According to HSE12, hexagonal molybdenum mononitride [P6_3/mmc] has a unit cell volume of 77.73 Å³, a number of formula units Z of 4 and a volume per atom of 9.716 Å³.
At the DFT-HSE06 level, orthorhombic NbRhPtZn [F222] shows a unit cell volume of 236.9 Å³, a number of atoms in the cell of 16 and a volume per atom of 14.81 Å³.
According to r2SCAN+rVV10, Ba2UPuS6 [P21/c] has a unit cell volume of 555.2 Å³ and a number of atoms in the cell of 20.
At the DFT-r2SCAN level, zircon-type calcium chromate(VI) shows a unit cell volume (Z = 4) of 326.6 Å³.